DFT results

Q: What does DFT-PBEsol give for CoPd4In3 (P2/m) (+1.6% biaxial strain in the (001) plane)?
A: The first-shell Co bond distance (max.) is 2.878 angstrom and the out-of-plane strain normal to (001) is -2.229 %.